Computed values

We ran DFT (r2SCAN) on Y<sub>3</sub>MgZn<sub>8</sub> (R3m) and found that its occupation n_4d per Y atom is 2.8, its band center ε_4d − E<sub>F</sub> of occupied Y states is -1.99 eV, its occupation n_3d per Zn atom is 10 and its band center ε_3d − E<sub>F</sub> of occupied Zn states is -7.48 eV. We ran hybrid DFT (HSE06) on Li3Mg2UO6 (C2/m) and found that its computed VBM–CBM gap is 4.00 eV. We ran DFT (r2SCAN) on BaRhAsO<sub>6</sub> (P312) (at 300 K) and found that its median speed of the phonons responsible for heat conduction along the easiest heat-flow direction is 2.1 km s⁻¹ and its median phonon scattering time for heat-carrying modes in the direction of best heat conduction is 8.9 ps. When the (010) surface of AgInTeS (Cc) (ending in Ag over InTeS) is calculated with r2SCAN+rVV10, the Δz of surface Ag (positive away from the slab center) is -0.90 Å. We ran r2SCAN+U on Bi<sub>2</sub>CdCoO<sub>6</sub> (P1) and found that its m<sub>h</sub>* at 24° from [111] is 2.5 m₀, its hole effective mass at 21° from the b axis is 3.8 m₀ and its m<sub>h</sub>* at 17° from [10−1] is 7.8 m₀. We ran r2SCAN+rVV10 on Ba<sub>2</sub>ScBi<sub>2</sub> (Ibam) and found that its Ba 5d PDOS at E<sub>F</sub> (states/eV/Ba atom) is 0.23, its Sc 3d PDOS at E<sub>F</sub> (states/eV/Sc atom) is 0.68, its Bi 6s PDOS at E<sub>F</sub> (states/eV/Bi atom) is 0.003 and its Bi 6p PDOS at E<sub>F</sub> (states/eV/Bi atom) is 0.018. We ran r2SCAN+rVV10 on CdPtBr<sub>5</sub> (C2/c) and found that its computed VBM–CBM gap is 0.16 eV. We ran r2SCAN with HSE06 band edges on F on S's site in chalcopyrite AgGaS2 (I-42d) (in the growth that favours it most) and found that its energy of formation for net charge +1 with the electron chemical potential at the VBM is 0.01 eV and its energy of formation for net charge -1 with the electron chemical potential at the VBM is 3.44 eV. When Mg<sub>4</sub>GeSiO<sub>8</sub> (F-43m) is calculated with DFT (r2SCAN), the ρ is 3.99 g/cm3, the energy relative to competing phases is 32 meV/atom and the atomization energy per atom is 5.51 eV atom⁻¹. When Pt<sub>5</sub>AgSi (P4/mmm) is calculated with PET-OMat-S (machine-learned potential), the G<sub>H</sub> is 51.57 GPa, the Hill Young's modulus E<sub>H</sub> is 142.2 GPa, the elastic constant C<sub>11</sub> is 245.8 GPa, the elastic constant C<sub>12</sub> is 201.0 GPa, the elastic constant C<sub>13</sub> is 158.4 GPa and the elastic constant C<sub>33</sub> is 244.2 GPa. When LaCu<sub>2</sub>Si<sub>2</sub> (I4/mmm) is calculated with DFT (r2SCAN), the position of the reflectivity dip is 570 nm and the dip reflectivity R<sub>dip</sub> is 45 %. When Ge<sub>P</sub> in CaIn<sub>2</sub>P<sub>2</sub> (P6<sub>3</sub>/mmc) is calculated with hybrid DFT (HSE06), the E(0/1-) - E<sub>VBM</sub> is 0.01 eV and the E<sub>CBM</sub> - E(0/1-) is 1.11 eV. We ran DFT (r2SCAN) on Pd<sub>3</sub>Au<sub>3</sub>In<sub>2</sub> (Pmmm) (-1% uniaxial strain along [001]) and found that its R(589 nm) is 60.41 %, its refractive index at 589 nm is 2.367, its optical constant k at λ = 589 nm is 3.546, its refractive index at 193 nm is 1.454 and its optical constant k at λ = 193 nm is 1.757. When MnCr2Se3S (Cm) is calculated with DFT (r2SCAN), the mean local plus induced spin moment per Mn atom is 5 Bohr magnetons. When an IrSi(011)/BeO(10-10) stack is calculated with r2SCAN+rVV10, the shortest film–substrate distance is 1.77 Å and the interface dipole potential is 0.995 eV. We ran hybrid DFT (HSE06) on strontium copper tungstate (I4/mmm) and found that its computed lowest direct bandgap is 3.24 eV. When Fe<sub>7</sub>Co<sub>2</sub> (P-3m1) is calculated with PBEsol+DMFT, the highest long-lived on-site d-electron moment in the paramagnetic (PM) phase is 2.014 Bohr magnetons and the max. instantaneous d moment is 2.453 Bohr magnetons. We ran r2SCAN and HSE06 on cesium manganese ferrocyanide (Fm-3m) (remark: has imaginary modes) and found that its ε<sub>∞</sub> is 2.84, its refractive index (RI) is 1.69, its optical birefringence is 0.000, its reflectivity below the band gap is 0.065, its electronic contribution to the polarizability is 26.2 Å³ per formula unit and its ω<sub>LO</sub>,max is 2133 1/cm. When AlSiO<sub>3</sub> (P-31m) is calculated with DFT (r2SCAN), the lattice thermal conductivity κ<sub>a</sub> at 300 K from r2SCAN BTE calculations is 68.52 W/m·K, the component of the lattice thermal conductivity tensor along b at 300 K (DFT-r2SCAN, BTE) is 68.52 W/m·K, the κ<sub>L</sub>,c(300 K) from DFT (r2SCAN) + phonon BTE is 45.59 W/m·K, the r2SCAN BTE mean free path Λ<sub>50</sub> at 50% thermal conductivity accumulation at 300 K is 139.5 nm, the direction-averaged phonon thermal conductivity of the isotopically pure crystal at 300 K from the Boltzmann transport equation with r2SCAN is 61.22 W/m·K and the proportion of heat-carrying phonon scattering due to four-phonon interactions in an r2SCAN BTE calculation at 300 K is 2.0 %. We ran r2SCAN with HSE06 band edges on V<sub>O</sub> in Ag<sub>6</sub>SiO<sub>4</sub>(SeO<sub>4</sub>) (I4<sub>1</sub>/amd) (site 16h at 0 0.06 0.43, in equilibrium with the phases into which the crystal would decompose) (remark: further charges may be stable) and found that its energy of formation for net charge 0 with the electron chemical potential at the VBM is 0.19 eV. We ran r2SCAN with HSE06 band edges on Al<sub>Mg</sub> in dimagnesium carbide (Fm-3m) (in the growth that favours it most) and found that its defect formation enthalpy with the Fermi energy at midgap is -0.19 eV. We ran hybrid DFT (HSE06) on VHSe2 (R3m) and found that its computed lowest direct bandgap is 2.37 eV and its computed band gap with SOC is 1.39 eV. We ran DFT (r2SCAN) on CaMg<sub>2</sub>Cu (P4/nmm) and found that its imaginary part of the dielectric constant due to interband transitions at 3 eV is 3.5 and its imaginary part of the dielectric constant due to interband transitions at 5 eV is 2.4. We ran hybrid DFT (HSE06) on BaMnGe<sub>2</sub>Cl<sub>8</sub> (P-1) and found that its maximum absolute local magnetic moment on Mn (atomic-sphere integration) is 4.45 Bohr magnetons. We ran r2SCAN+rVV10 on CH<sub>4</sub>Co<sub>2</sub>O<sub>7</sub>P<sub>2</sub> (C2/c) and found that its electron eff. mass (11° off the (100) normal) is 20 m₀. When C5Si3 (Amm2) is calculated with DFT (r2SCAN), the lowest optical-branch frequency at the BZ center (negative for an imaginary mode) is -48.50 1/cm. When Rh<sub>2</sub>IrPt (Pmmm) is calculated with DFT (r2SCAN), the computed band gap with SOC is 0.00 eV. When a WSe<sub>2</sub>(0001)/Bi<sub>2</sub>MoO<sub>6</sub>(100) stack is calculated with r2SCAN+rVV10, the work of separation is 0.389 J/m², the shortest film–substrate distance is 3.03 Å and the interface dipole potential is -0.224 eV. When SbSiTe₄ (P6₃/mmc, hexagonal) is calculated with r2SCAN+rVV10, the ρ is 6.15 g/cm3, the energy relative to competing phases is 196 meV/atom, the atomization energy per atom is 2.86 eV atom⁻¹ and the total density of states (TDOS) at E<sub>F</sub> is 0.48 per eV per atom. When Sr<sub>3</sub>Ga<sub>2</sub>Al<sub>3</sub> (P6<sub>3</sub>/mmc) is calculated with DFT (r2SCAN), the abs(C<sub>Q</sub>) for Al is 2.48 MHz and the highest ν<sub>NQR</sub>(Al) is 0.685 MHz. When L12 CrNi<sub>3</sub> (+2% uniaxial strain along [001], other dimensions held) is calculated with MEAM (force field), the lowest optical-branch frequency at the BZ center (negative for an imaginary mode) is 180.6 1/cm. When Sb<sub>Ca</sub> in Ca<sub>2</sub>Sb<sub>2</sub>S<sub>5</sub> (P2<sub>1</sub>/c) (site 4e at 0.11 0.22 0.31) is calculated with r2SCAN+rVV10 with HSE06 band edges, the ZPL for capture of a valence-band hole (initial charge state 0) is 1.58 eV, the reorganisation energy λ for hole capture by a centre of charge 0 is 0.54 eV, the average phonon energy ⟨ħω⟩ for hole trapping at a defect of charge 0 is 19 meV, the lower bound to the Huang-Rhys S factor for hole capture at a centre in charge state 0 is 29.0, the classical energy barrier for hole capture by multiphonon emission at charge 0 is 0.50 eV and the peak photon energy emitted if hole capture by the 0 charge state is radiative is 1.04 eV.